First-principles data

Q: What does r2SCAN with independent particles and r2SCANh's gap give for HgZn2Se3 (Cc, no. 9) (gap: own, wavelength: 589, thickness: 500)?
A: The difference in optical absorption threshold between polarizations is 0.03 eV, the α at λ = 589 nm is 5.90 per μm, the photovoltaic efficiency limit for an absorber thickness of 500 nm is 31.3 % and the independent-particle electronic dielectric constant is 7.18.

Task: estimate the r2SCAN with independent particles and HSE06's gap result for sanmartinite (zinc tungstate) (gap: HSE06, wavelength: 589, thickness: 500).
Answer: difference in optical absorption threshold between polarizations 0.24 eV, α at λ = 589 nm 0.00 per μm, photovoltaic efficiency limit for an absorber thickness of 500 nm 0.0 %, independent-particle electronic dielectric constant 4.88 and Abbe number Vd 26.4